DFT results

According to DFT (r2SCAN), Co3Pt (space group Cmmm) has a M_tot of 6.22 μB per formula unit.